Computed values

Mn<sub>2</sub>Sb in No. 216 was studied in r2SCAN, where its cell volume (Z = 4) equals 233.5 Å³.